half-Heusler YPdBi (space group F-43m), electrons; r2SCAN + spin-orbit coupling (remark: The undoped crystal's own electrons and holes change the coefficient by 10 μV/K or more up to 10¹⁹ per cm³ at 300 K, up to 10²⁰ at 600 K and up to 10²⁰ at 900 K, and the second set's often at heavier doping and lower temperature too. Those values, of which some even have their sign reversed, hang on the gap, and on giving electrons and holes the same relaxation time. HSE06 gives these bands a gap of 0.12 eV); Seebeck coefficient S at T = 300 K and doping concentration 1e+18 cm⁻³ 6 μV K⁻¹; Seebeck coefficient S at T = 300 K and doping concentration 1e+19 cm⁻³ -126 μV K⁻¹; Seebeck coefficient S at T = 300 K and doping concentration 1e+20 cm⁻³ -203 μV K⁻¹; Seebeck coefficient S at T = 300 K and doping concentration 1e+21 cm⁻³ -54 μV K⁻¹
monoclinic BiNb3O9 (bismuth niobium oxide) (space group P2_1/m, monoclinic), positive charge carriers (holes); HSE06 + spin-orbit coupling; Seebeck coefficient S at T = 300 K and doping concentration 1e+18 cm⁻³ 647 μV K⁻¹; Seebeck coefficient S at T = 300 K and doping concentration 1e+19 cm⁻³ 449 μV K⁻¹; Seebeck coefficient S at T = 300 K and doping concentration 1e+20 cm⁻³ 254 μV K⁻¹; Seebeck coefficient S at T = 300 K and doping concentration 1e+21 cm⁻³ 85 μV K⁻¹
BaGeTeO6 (space group P-6c2), electrons; r2SCAN + spin-orbit coupling; Seebeck coefficient S at T = 300 K and doping concentration 1e+18 cm⁻³ -405 μV K⁻¹; Seebeck coefficient S at T = 300 K and doping concentration 1e+19 cm⁻³ -214 μV K⁻¹; Seebeck coefficient S at T = 300 K and doping concentration 1e+20 cm⁻³ -75 μV K⁻¹
K3Ta(O2)4 (space group I-42m), holes; r2SCAN + spin-orbit coupling (remark: The holes are so heavy that they may hop rather than move in bands, which the calculation assumes); Seebeck coefficient S at T = 300 K and doping concentration 1e+18 cm⁻³ 736 μV K⁻¹; Seebeck coefficient S at T = 300 K and doping concentration 1e+19 cm⁻³ 537 μV K⁻¹; Seebeck coefficient S at T = 300 K and doping concentration 1e+20 cm⁻³ 340 μV K⁻¹; Seebeck coefficient S at T = 300 K and doping concentration 1e+21 cm⁻³ 150 μV K⁻¹
orthorhombic NaZnSiO3(OH) (space group P2_12_12_1, orthorhombic), n-type carriers; HSE06 + spin-orbit coupling; Seebeck coefficient S at T = 300 K and doping concentration 1e+18 cm⁻³ -392 μV K⁻¹; Seebeck coefficient S at T = 300 K and doping concentration 1e+19 cm⁻³ -203 μV K⁻¹; Seebeck coefficient S at T = 300 K and doping concentration 1e+20 cm⁻³ -63 μV K⁻¹
tetragonal Be5Te3Se2 (space group I-4m2, tetragonal), n-type carriers; HSE06 + spin-orbit coupling; Seebeck coefficient S at T = 300 K and doping concentration 1e+18 cm⁻³ -434 μV K⁻¹; Seebeck coefficient S at T = 300 K and doping concentration 1e+19 cm⁻³ -242 μV K⁻¹; Seebeck coefficient S at T = 300 K and doping concentration 1e+20 cm⁻³ -98 μV K⁻¹; Seebeck coefficient S at T = 300 K and doping concentration 1e+21 cm⁻³ -29 μV K⁻¹
rhombohedral Li2AgGe (lithium silver germanide) (space group R-3m, rhombohedral), n-type carriers; HSE06 + spin-orbit coupling; Seebeck coefficient S at T = 300 K and doping concentration 1e+18 cm⁻³ 3 μV K⁻¹; Seebeck coefficient S at T = 300 K and doping concentration 1e+19 cm⁻³ 3 μV K⁻¹; Seebeck coefficient S at T = 300 K and doping concentration 1e+20 cm⁻³ 3 μV K⁻¹; Seebeck coefficient S at T = 300 K and doping concentration 1e+21 cm⁻³ 3 μV K⁻¹
SrTa2O6 (space group P-31m), electrons; HSE06 + spin-orbit coupling; Seebeck coefficient S at T = 300 K and doping concentration 1e+18 cm⁻³ -664 μV K⁻¹; Seebeck coefficient S at T = 300 K and doping concentration 1e+19 cm⁻³ -466 μV K⁻¹; Seebeck coefficient S at T = 300 K and doping concentration 1e+20 cm⁻³ -274 μV K⁻¹; Seebeck coefficient S at T = 300 K and doping concentration 1e+21 cm⁻³ -121 μV K⁻¹
cubic sodium chlorate (space group P2_13, cubic), positive charge carriers (holes); r2SCAN + spin-orbit coupling (remark: The holes are so heavy that they may hop rather than move in bands, which the calculation assumes); Seebeck coefficient S at T = 300 K and doping concentration 1e+18 cm⁻³ 815 μV K⁻¹; Seebeck coefficient S at T = 300 K and doping concentration 1e+19 cm⁻³ 616 μV K⁻¹; Seebeck coefficient S at T = 300 K and doping concentration 1e+20 cm⁻³ 418 μV K⁻¹; Seebeck coefficient S at T = 300 K and doping concentration 1e+21 cm⁻³ 217 μV K⁻¹
M-yttrium tantalate (space group C2/c, monoclinic), positive charge carriers (holes); r2SCAN + spin-orbit coupling; Seebeck coefficient S at T = 300 K and doping concentration 1e+18 cm⁻³ 629 μV K⁻¹; Seebeck coefficient S at T = 300 K and doping concentration 1e+19 cm⁻³ 432 μV K⁻¹; Seebeck coefficient S at T = 300 K and doping concentration 1e+20 cm⁻³ 241 μV K⁻¹; Seebeck coefficient S at T = 300 K and doping concentration 1e+21 cm⁻³ 96 μV K⁻¹
tetragonal Sr4BiNTe (space group I4mm, tetragonal), n-type carriers; r2SCAN + spin-orbit coupling (remark: The undoped crystal's own electrons and holes change the coefficient by 10 μV/K or more up to 10¹⁸ per cm³ at 900 K, and the second set's often at heavier doping and lower temperature too. Those values hang on the gap, and on giving electrons and holes the same relaxation time. r2SCAN usually makes a gap too narrow. HSE06 gives these bands a gap of 0.94 eV); Seebeck coefficient S at T = 300 K and doping concentration 1e+18 cm⁻³ -366 μV K⁻¹; Seebeck coefficient S at T = 300 K and doping concentration 1e+19 cm⁻³ -180 μV K⁻¹; Seebeck coefficient S at T = 300 K and doping concentration 1e+20 cm⁻³ -56 μV K⁻¹
tetragonal ErB2C2 (space group P4/mbm, tetragonal), n-type carriers; hybrid DFT (HSE06); Seebeck coefficient S at T = 300 K and doping concentration 1e+18 cm⁻³ -5 μV K⁻¹; Seebeck coefficient S at T = 300 K and doping concentration 1e+19 cm⁻³ -5 μV K⁻¹; Seebeck coefficient S at T = 300 K and doping concentration 1e+20 cm⁻³ -5 μV K⁻¹; Seebeck coefficient S at T = 300 K and doping concentration 1e+21 cm⁻³ -4 μV K⁻¹
AgCuS (space group Pnma), holes; r2SCAN + spin-orbit coupling (remark: The undoped crystal's own electrons and holes change the coefficient by 10 μV/K or more up to 10¹⁸ per cm³ at 600 K and up to 10¹⁹ at 900 K, and the second set's often at heavier doping and lower temperature too. Those values, of which some even have their sign reversed, hang on the gap, and on giving electrons and holes the same relaxation time. r2SCAN usually makes a gap too narrow); Seebeck coefficient S at T = 300 K and doping concentration 1e+18 cm⁻³ 513 μV K⁻¹; Seebeck coefficient S at T = 300 K and doping concentration 1e+19 cm⁻³ 318 μV K⁻¹; Seebeck coefficient S at T = 300 K and doping concentration 1e+20 cm⁻³ 148 μV K⁻¹; Seebeck coefficient S at T = 300 K and doping concentration 1e+21 cm⁻³ 65 μV K⁻¹
rhombohedral RbZn2(BO3)Cl2 (space group R32, rhombohedral), n-type carriers; HSE06 + spin-orbit coupling; Seebeck coefficient S at T = 300 K and doping concentration 1e+18 cm⁻³ -401 μV K⁻¹; Seebeck coefficient S at T = 300 K and doping concentration 1e+19 cm⁻³ -210 μV K⁻¹; Seebeck coefficient S at T = 300 K and doping concentration 1e+20 cm⁻³ -67 μV K⁻¹
La3Ge3Cl2 (space group C2/m), electrons; r2SCAN + spin-orbit coupling (remark: The undoped crystal's own electrons and holes change the coefficient by 10 μV/K or more up to 10²¹ per cm³ at 300 K, up to 10²¹ at 600 K and up to 10²¹ at 900 K, and the second set's often at heavier doping and lower temperature too. Those values hang on the overlap, and on giving electrons and holes the same relaxation time. r2SCAN can close a real gap. HSE06 gives these bands no gap); Seebeck coefficient S at T = 300 K and doping concentration 1e+18 cm⁻³ -10 μV K⁻¹; Seebeck coefficient S at T = 300 K and doping concentration 1e+19 cm⁻³ -10 μV K⁻¹; Seebeck coefficient S at T = 300 K and doping concentration 1e+20 cm⁻³ -9 μV K⁻¹; Seebeck coefficient S at T = 300 K and doping concentration 1e+21 cm⁻³ -6 μV K⁻¹
MgZr2O5 (space group Cmcm), electrons; r2SCAN + spin-orbit coupling; Seebeck coefficient S at T = 300 K and doping concentration 1e+18 cm⁻³ -591 μV K⁻¹; Seebeck coefficient S at T = 300 K and doping concentration 1e+19 cm⁻³ -394 μV K⁻¹; Seebeck coefficient S at T = 300 K and doping concentration 1e+20 cm⁻³ -204 μV K⁻¹; Seebeck coefficient S at T = 300 K and doping concentration 1e+21 cm⁻³ -64 μV K⁻¹
monoclinic barium tetrafluoroborate (space group C2/m, monoclinic), positive charge carriers (holes); HSE06 + spin-orbit coupling (remark: The holes are so heavy that they may hop rather than move in bands, which the calculation assumes); Seebeck coefficient S at T = 300 K and doping concentration 1e+18 cm⁻³ 798 μV K⁻¹; Seebeck coefficient S at T = 300 K and doping concentration 1e+19 cm⁻³ 600 μV K⁻¹; Seebeck coefficient S at T = 300 K and doping concentration 1e+20 cm⁻³ 401 μV K⁻¹; Seebeck coefficient S at T = 300 K and doping concentration 1e+21 cm⁻³ 204 μV K⁻¹
monoclinic Zn2TiF8 (zinc titanium fluoride) (space group C2/m, monoclinic), positive charge carriers (holes); r2SCAN + spin-orbit coupling; Seebeck coefficient S at T = 300 K and doping concentration 1e+18 cm⁻³ 770 μV K⁻¹; Seebeck coefficient S at T = 300 K and doping concentration 1e+19 cm⁻³ 571 μV K⁻¹; Seebeck coefficient S at T = 300 K and doping concentration 1e+20 cm⁻³ 373 μV K⁻¹; Seebeck coefficient S at T = 300 K and doping concentration 1e+21 cm⁻³ 175 μV K⁻¹
KNaNdTaO5 (space group P4/nmm), electrons; r2SCAN + spin-orbit coupling; Seebeck coefficient S at T = 300 K and doping concentration 1e+18 cm⁻³ -488 μV K⁻¹; Seebeck coefficient S at T = 300 K and doping concentration 1e+19 cm⁻³ -292 μV K⁻¹; Seebeck coefficient S at T = 300 K and doping concentration 1e+20 cm⁻³ -119 μV K⁻¹; Seebeck coefficient S at T = 300 K and doping concentration 1e+21 cm⁻³ -23 μV K⁻¹
Mg2AsN3 (space group Cmc21), holes; r2SCAN + spin-orbit coupling; Seebeck coefficient S at T = 300 K and doping concentration 1e+18 cm⁻³ 634 μV K⁻¹; Seebeck coefficient S at T = 300 K and doping concentration 1e+19 cm⁻³ 436 μV K⁻¹; Seebeck coefficient S at T = 300 K and doping concentration 1e+20 cm⁻³ 244 μV K⁻¹; Seebeck coefficient S at T = 300 K and doping concentration 1e+21 cm⁻³ 96 μV K⁻¹
Bi2S3 (space group R-3m), holes; r2SCAN + spin-orbit coupling (remark: The undoped crystal's own electrons and holes change the coefficient by 10 μV/K or more up to 10¹⁹ per cm³ at 600 K and up to 10²⁰ at 900 K, and the second set's often at heavier doping and lower temperature too. Those values, of which some even have their sign reversed, hang on the gap, and on giving electrons and holes the same relaxation time. r2SCAN usually makes a gap too narrow. HSE06 gives these bands a gap of 0.61 eV); Seebeck coefficient S at T = 300 K and doping concentration 1e+18 cm⁻³ 477 μV K⁻¹; Seebeck coefficient S at T = 300 K and doping concentration 1e+19 cm⁻³ 294 μV K⁻¹; Seebeck coefficient S at T = 300 K and doping concentration 1e+20 cm⁻³ 185 μV K⁻¹; Seebeck coefficient S at T = 300 K and doping concentration 1e+21 cm⁻³ 75 μV K⁻¹
monoclinic GeAs (space group C2/m), holes; HSE06 + spin-orbit coupling; Seebeck coefficient S at T = 300 K and doping concentration 1e+18 cm⁻³ 472 μV K⁻¹; Seebeck coefficient S at T = 300 K and doping concentration 1e+19 cm⁻³ 277 μV K⁻¹; Seebeck coefficient S at T = 300 K and doping concentration 1e+20 cm⁻³ 107 μV K⁻¹; Seebeck coefficient S at T = 300 K and doping concentration 1e+21 cm⁻³ 22 μV K⁻¹
La3AuSnS7 (space group P63), holes; r2SCAN + spin-orbit coupling; Seebeck coefficient S at T = 300 K and doping concentration 1e+18 cm⁻³ 540 μV K⁻¹; Seebeck coefficient S at T = 300 K and doping concentration 1e+19 cm⁻³ 344 μV K⁻¹; Seebeck coefficient S at T = 300 K and doping concentration 1e+20 cm⁻³ 170 μV K⁻¹; Seebeck coefficient S at T = 300 K and doping concentration 1e+21 cm⁻³ 67 μV K⁻¹
TlHgCl3 (space group Pnma), electrons; HSE06 + spin-orbit coupling; Seebeck coefficient S at T = 300 K and doping concentration 1e+18 cm⁻³ -550 μV K⁻¹; Seebeck coefficient S at T = 300 K and doping concentration 1e+19 cm⁻³ -353 μV K⁻¹; Seebeck coefficient S at T = 300 K and doping concentration 1e+20 cm⁻³ -165 μV K⁻¹
monoclinic zinc orthoarsenate (space group P2_1/c, monoclinic), n-type carriers; HSE06 + spin-orbit coupling; Seebeck coefficient S at T = 300 K and doping concentration 1e+18 cm⁻³ -364 μV K⁻¹; Seebeck coefficient S at T = 300 K and doping concentration 1e+19 cm⁻³ -177 μV K⁻¹; Seebeck coefficient S at T = 300 K and doping concentration 1e+20 cm⁻³ -51 μV K⁻¹
monoclinic Ge4Te3S (space group P2/c, monoclinic), positive charge carriers (holes); HSE06 + spin-orbit coupling; Seebeck coefficient S at T = 300 K and doping concentration 1e+18 cm⁻³ 326 μV K⁻¹; Seebeck coefficient S at T = 300 K and doping concentration 1e+19 cm⁻³ 161 μV K⁻¹; Seebeck coefficient S at T = 300 K and doping concentration 1e+20 cm⁻³ 111 μV K⁻¹; Seebeck coefficient S at T = 300 K and doping concentration 1e+21 cm⁻³ 39 μV K⁻¹
Ba2In2O5 (space group P4/mmm), holes; r2SCAN + spin-orbit coupling (remark: The undoped crystal's own electrons and holes change the coefficient by 10 μV/K or more up to 10¹⁸ per cm³ at 600 K and up to 10¹⁹ at 900 K, and the second set's often at heavier doping and lower temperature too. Those values, of which some even have their sign reversed, hang on the gap, and on giving electrons and holes the same relaxation time. r2SCAN usually makes a gap too narrow. HSE06 gives these bands a gap of 1.45 eV); Seebeck coefficient S at T = 300 K and doping concentration 1e+18 cm⁻³ 588 μV K⁻¹; Seebeck coefficient S at T = 300 K and doping concentration 1e+19 cm⁻³ 390 μV K⁻¹; Seebeck coefficient S at T = 300 K and doping concentration 1e+20 cm⁻³ 199 μV K⁻¹; Seebeck coefficient S at T = 300 K and doping concentration 1e+21 cm⁻³ 56 μV K⁻¹
ZrP2O6F2 (space group P-3m1), holes; r2SCAN + spin-orbit coupling; Seebeck coefficient S at T = 300 K and doping concentration 1e+18 cm⁻³ 652 μV K⁻¹; Seebeck coefficient S at T = 300 K and doping concentration 1e+19 cm⁻³ 454 μV K⁻¹; Seebeck coefficient S at T = 300 K and doping concentration 1e+20 cm⁻³ 258 μV K⁻¹; Seebeck coefficient S at T = 300 K and doping concentration 1e+21 cm⁻³ 78 μV K⁻¹
pyrite-type magnesium ditelluride, n-type carriers; HSE06 + spin-orbit coupling; Seebeck coefficient S at T = 300 K and doping concentration 1e+18 cm⁻³ -431 μV K⁻¹; Seebeck coefficient S at T = 300 K and doping concentration 1e+19 cm⁻³ -247 μV K⁻¹; Seebeck coefficient S at T = 300 K and doping concentration 1e+20 cm⁻³ -150 μV K⁻¹; Seebeck coefficient S at T = 300 K and doping concentration 1e+21 cm⁻³ -57 μV K⁻¹
cubic Ca6PtO8 (calcium platinum oxide) (space group Fm-3m, cubic), positive charge carriers (holes); r2SCAN + spin-orbit coupling; Seebeck coefficient S at T = 300 K and doping concentration 1e+18 cm⁻³ 733 μV K⁻¹; Seebeck coefficient S at T = 300 K and doping concentration 1e+19 cm⁻³ 534 μV K⁻¹; Seebeck coefficient S at T = 300 K and doping concentration 1e+20 cm⁻³ 337 μV K⁻¹; Seebeck coefficient S at T = 300 K and doping concentration 1e+21 cm⁻³ 144 μV K⁻¹
tetragonal silver hexafluorotitanate (space group P4_2/mnm, tetragonal), positive charge carriers (holes); r2SCAN + spin-orbit coupling (remark: The holes are so heavy that they may hop rather than move in bands, which the calculation assumes); Seebeck coefficient S at T = 300 K and doping concentration 1e+18 cm⁻³ 796 μV K⁻¹; Seebeck coefficient S at T = 300 K and doping concentration 1e+19 cm⁻³ 597 μV K⁻¹; Seebeck coefficient S at T = 300 K and doping concentration 1e+20 cm⁻³ 399 μV K⁻¹; Seebeck coefficient S at T = 300 K and doping concentration 1e+21 cm⁻³ 204 μV K⁻¹
CsCl-type cadmium(II) oxide, n-type carriers; HSE06 + spin-orbit coupling; Seebeck coefficient S at T = 300 K and doping concentration 1e+18 cm⁻³ 0 μV K⁻¹; Seebeck coefficient S at T = 300 K and doping concentration 1e+19 cm⁻³ -5 μV K⁻¹; Seebeck coefficient S at T = 300 K and doping concentration 1e+20 cm⁻³ -16 μV K⁻¹